Calculated properties

intermetallic Ta₃CuAu₂Zn₆ (space group No. 65); DFT (r2SCAN); unit-cell volume: 365.0 Å³; number of formula units Z: 2; volume per atom: 15.21 Å³
zirconium tungsten molybdenum nitride (ZrWMo₂N₄) (space group No. 164); SevenNet-l3i5 (machine-learned potential); unit-cell volume: 86.55 Å³; number of atoms in the cell: 8; volume per atom: 10.82 Å³
Ba2Ga4Te3Se5 (space group Pm); hybrid DFT (HSE06); volume of the conventional unit cell: 448.0 Å³; number of formula units Z: 1
NiPdSn8 (space group C222); PET-OMat-S (machine-learned potential); cell volume V: 485.1 Å³; number of atoms in the cell: 20